[DFT (r2SCAN)] Ta2Co2RuIrZn2 in P-4m2, 193Ir Mössbauer spectrum: isomer shift against Ir metal (Ir) = 1.18 mm/s
[DFT (r2SCAN)] Ni2IrGa3 in P4/mmm, 193Ir Mössbauer effect: isomer shift against Ir metal (Ir) = -1.01 mm/s
[r2SCAN+rVV10] RbPbIrCl6 in P-31c, 193Ir Mössbauer effect: isomer shift against Ir metal (Ir) = -2.04 mm/s
[DFT (r2SCAN)] YNiIr2B in P4/mmm, 193Ir Mössbauer spectrum: isomer shift against Ir metal (Ir) = 0.00 mm/s
[DFT (r2SCAN)] LaIrPdSn2 in P21/m, 193Ir Mössbauer effect: isomer shift against Ir metal (Ir) = 0.16 mm/s
[DFT (r2SCAN)] Sc3Ir2Ag in P4/mmm, 193Ir Mössbauer spectrum: isomer shift against Ir metal (Ir) = 1.33 mm/s
[DFT (r2SCAN)] La4RuIr in Cmmm, 193Ir Mössbauer effect: isomer shift against Ir metal (Ir) = 3.62 mm/s
[DFT (r2SCAN)] RuIrO4 in Cmmm, 193Ir Mössbauer effect: isomer shift against Ir metal (Ir) = -0.82 mm/s